Compound	Space group	System	Theory	Remark	Result
TiV$_5$Au$_2$	P$\bar{4}$m2	-	r²SCAN	-	width of the hyperbolic frequency range 0.00 eV; average interband dielectric loss factor ε″ over the 800–2500 nm band 53
TiPd$_6$Al$_2$	C2/m	-	r²SCAN	-	average QTAIM atomic volume of Ti 9.4 Å^3; average QTAIM atomic volume of Pd 18.2 Å^3; average QTAIM atomic volume of Al 7.2 Å^3
In4Bi	Cmce	-	r2SCAN+rVV10	-	In 5s partial density of states at the Fermi level per eV per In atom 0.12; In 5p partial density of states at the Fermi level per eV per In atom 0.32; Bi 6s partial density of states at the Fermi level per eV per Bi atom 0.079; Bi 6p partial density of states at the Fermi level per eV per Bi atom 0.34
Rh$_3$PtBi$_4$	P2/m	-	r²SCAN	-	reflectance at 450 nm 48 %; reflectance at 550 nm 54 %; reflectance at 633 nm 63 %; reflectance at 650 nm 64 %
Pd$_5$Pt$_4$Ag	P4/mmm	-	r²SCAN	-	electronic density of states at the Fermi level N(E$_F$) 1.33 per eV per atom
WSTe	P$\bar{3}$m1	+2.4% biaxial strain in (0001), no Poisson relaxation	PET-MAD-S 1.6+D3(BJ) (machine-learned potential)	-	total energy per atom referenced to zero strain 13.37 meV atom⁻¹; average in-plane stress (tensile positive) 3.947 GPa
PbZrP$_2$O$_8$	P$\bar{3}$m1	-	DFT-LDA	doubtful	electron band mass 1.01 m_0
Ba$_3$Pd$_2$As$_4$	C2/m	-	r2SCAN+rVV10	-	average interband dielectric loss factor ε″ over the 800–2500 nm band 8.5